Simulation summary

| Crystal | Symmetry | System | Theory | Mean initial-state estimate of the Se 3d5/2 binding energy [eV] | Range of the initial-state estimates of Se 3d5/2 over the sites [eV] |
|---|---|---|---|---|---|
| monoclinic In2HSe3I | Cm, No. 8 | element: Se | r2SCAN, initial state alone | 53.19 | 1.63 |